## P63/mmc WS2(0001)/6H SiC(0001)B
r2SCAN+rVV10 results
work of separation (WoS): 0.64 J/m2
shortest film–substrate distance: 2.30 Å
interfacial dipole: -0.34 eV

## spinel Al2CdO4 [Fd-3m]
DFT-HSE06 results
net magnetization: 0.0 μB per atom

## Ba2GeSi3O10 [P21]
DFT-r2SCAN results
r2SCAN high-frequency relative permittivity: 2.70

## Ir2Co13 [P-1]
DFT-r2SCAN results
density: 11.10 g/cc
atomization energy per atom: 5.03 eV per atom
electronic DOS g(EF): 0.71 per eV per atom

## NdSbSe [Pnma]
r2SCAN+rVV10 results
low-frequency dielectric constant: 23

## AlBaLiF6 [P21/c], holes
r2SCAN + spin-orbit coupling results
remark: The holes are so heavy that they may hop rather than move in bands, which the calculation assumes
maximum power factor per unit relaxation time (PF/τ) at 300 K: 3.3 ×10¹⁰ W/(m K² s)
maximum power factor per unit relaxation time (PF/τ) at 600 K: 3.6 ×10¹⁰ W/(m K² s)
maximum power factor per unit relaxation time (PF/τ) at 900 K: 3.7 ×10¹⁰ W/(m K² s)

## Mn2CaSb2 [P-3m1]
r2SCAN+rVV10 results
remark: without LO-TO splitting
ω_max(Γ): 211 cm^-1

## YAgTe2 [P-3m1]
r2SCAN+D3(BJ)-ATM results
low-frequency dielectric constant: 22

## P-3m1 TiS2(0001)/F-43m CdTe(111)B heterojunction
r2SCAN+rVV10 with HSE06 band edges results
valence band offset Ev(TiS2) − Ev(CdTe): -0.456 eV
conduction band offset Ec(TiS2) − Ec(CdTe): -1.13 eV

## Ca(OH)Cl [P63mc]
DFT-r2SCAN results
single-crystal elastic constant C11: 87.9 GPa
single-crystal elastic constant C12: 37.5 GPa
single-crystal elastic constant C13: 30.0 GPa
single-crystal elastic constant C33: 56.5 GPa
single-crystal elastic constant C44: 20.6 GPa

## CuHoO3 [Pbcm]
r2SCAN+U results
bulk modulus B0: 151 GPa

## Mg2ScLa8 [C2/m]
DFT-r2SCAN results
ΔEf: 0.0 eV per atom

## AlGa4Sb4As [I-4m2]
MS0 results
theoretical energy gap: 0.4 eV

## ReNb8 [I4/mmm]
DFT-r2SCAN results
bulk modulus B0: 192 GPa

## C28H22CuN8O6 [P-1], (010) facet, top layer H, then O (out of CHO), H, a half layer of H, H, 2 N, C, CH (out of CHO) and O
r2SCAN+rVV10 results
mean tensile surface stress (τ11 + τ22)/2: 0.2 N/m

## Zn2WTi3 [P4/mmm]
DFT-r2SCAN results
ΔEf: -0.2 eV per atom

## AlZn2PtY4 [R-3m]
DFT-r2SCAN results
electron occupation of the 3p subshell per aluminum atom: 2.6
centroid of the occupied Al 3p PDOS (EF = 0): -1.99 eV

## Rb3Ti2Cl9 [Cmc21], (021) surface, ending in Rb2Cl6 over Ti, from the bulk band edges
r2SCAN+U+rVV10 results
surface ionization potential: 5.2 eV

## C12H7CuN6O2 [P21]
r2SCAN+rVV10 results
convex hull distance ΔE_hull: 294 meV per atom
atomization energy per atom: 5.29 eV per atom
density: 1.73 g/cc

## SnPb3Te4 [C2/m]
DFT-PBEsol results
modulus of rigidity (Hill average): 28.23 GPa
E_Hill: 70.10 GPa
ν (Hill average): 0.242
polycrystalline P-wave velocity: 3.238 km/s
polycrystalline transverse sound velocity: 1.890 km/s

## La5Ge5Si2 [C2/m]
DFT-r2SCAN results
mean ε2 over 800–2500 nm (interband only, no Drude term): 31

## AlCuSeS [I212121]
DFT-r2SCAN results
electron Fröhlich parameter αe: 0.297
stabilisation energy of the electron polaron: 14 meV
electron polaron effective mass: 0.24 m0
hole–LO-phonon Fröhlich coupling αh: 0.635
hole polaron binding energy: 30 meV
⟨ħω_LO⟩: 47 meV

## Ag4SiO4 [P42/n], at 300 K
DFT-r2SCAN results
lattice heat conductivity: 1.0 W/m·K
kL (no isotope scattering): 1.0 W/m·K
lattice thermal conductivity at a crystallite size of 100 nm: 0.95 W/m·K
thermal diffusivity due to phonons: 0.45 mm²/s
isochoric volumetric heat capacity: 2.25 MJ/(m³ K)

## Co3Ni7 [C2/m]
DFT-r2SCAN results
average Co Bader charge: 0.19 e
average Ni Bader charge: -0.08 e